Simulation summary

Task: estimate the the study of adsorption in HSE06+D4 (starting from r²SCAN's structures) result for the (001) ScNi4P3 surface (space group P4/mmm, No. 123).
Answer: HSE06+D4 adsorption energy of hydrogen -0.10 eV

Q: What does the study of adsorption in HSE06+D4 (starting from r²SCAN+rVV10's structures) give for the (100) Ag6AuSn surface (space group Pmm2, No. 25)?
A: The HSE06+D4 adsorption energy of hydrogen is 0.03 eV.

Q: What does the study of adsorption in HSE06+D4 (starting from r²SCAN's structures) give for the (100) surface of SrPd3Bi2 (space group C2/m)?
A: The HSE06+D4 adsorption energy of hydrogen is -0.23 eV, the HSE06+D4 adsorption energy of sulfur is -1.13 eV and the difference in adsorption energies ΔE_ads(H) − ΔE_ads(S) from D4-corrected HSE06 is 0.90 eV.

Q: What does the study of adsorption in HSE06+D4 (starting from r²SCAN+rVV10's structures) give for the (010) AlSbSe3 surface (space group Cmc21, No. 36)?
A: The HSE06+D4 adsorption energy of hydrogen is 1.60 eV.

Q: What does the study of adsorption in HSE06+D4 (starting from r²SCAN's structures) give for the (10-12) surface of HfTi2C3 (space group P-3m1)?
A: The HSE06+D4 adsorption energy of hydrogen is -0.87 eV.